AgCdInSe3 (Cm) by r2SCAN+rVV10 => mean phonon frequency ⟨ω⟩ for Ag atoms 74 cm⁻¹, mean phonon frequency ⟨ω⟩ for Cd atoms 97 cm⁻¹, mean phonon frequency ⟨ω⟩ for In atoms 121 cm⁻¹, mean phonon frequency ⟨ω⟩ for Se atoms 147 cm⁻¹
ErNi4Au (F-43m), (111) surface, outermost layer Au, subsurface Ni and, on the other side, outermost layer 3 Ni, subsurface Er by DFT-r2SCAN => mean surface excess energy per unit area 1.88 J m-2, directionally averaged mean tensile surface stress f 1.0 N/m
Ba2InGa (Amm2) by DFT-r2SCAN => DOS(EF) 0.81 per eV per atom
GdNi4Au (F-43m) by DFT-r2SCAN => D(EF) with spin-orbit interaction 0.82 per eV per atom
BaAgBiSe3 (P2_1/m), positive charge carriers (holes) by HSE06 + SOC => Seebeck coefficient S at T = 600 K and doping concentration 1e+18 cm⁻³ 648 μV K⁻¹, Seebeck coefficient S at T = 600 K and doping concentration 1e+19 cm⁻³ 450 μV K⁻¹, Seebeck coefficient S at T = 600 K and doping concentration 1e+20 cm⁻³ 251 μV K⁻¹, Seebeck coefficient S at T = 600 K and doping concentration 1e+21 cm⁻³ 58 μV K⁻¹
SrAl2Y (Fm-3m) by DFT-PBEsol => formation energy from the elements -0.19 eV/atom
a-Ga7Ge16S77 (at.%) by r2SCAN+D3 (remark: a learned potential made the glass) => energy of formation (E_form) -0.209 eV/atom
TcTe2O6 (P-42_1m), (201) surface by DFT-r2SCAN => surface energy γ 0.82 J m-2
valentinite (Sb2O3), positive charge carriers (holes) by r2SCAN + SOC => maximum PF/τ at 300 K with a Seebeck coefficient of at least 100 μV/K in magnitude 4.0 ×10¹⁰ W/(m K² s)
AgCu3O2 (R-3m), (02-21) surface, ending in O over AgCu3 by DFT-r2SCAN => surface energy γ 0.82 J m-2
PbCd2STe2 (P3m1), (11-20) surface, thickness t = 4.7 Å by TASK => calculated minimum direct energy gap 3.233 eV
KUS3 (Pnma) by an independent-particle absorption spectrum (r2SCAN, shifted to HSE06's gap) => calculated absorption onset offset E_onset − Eg 0.40 eV, birefringence (λ = 589 nm) 0.193, refractive index at 589 nm 2.56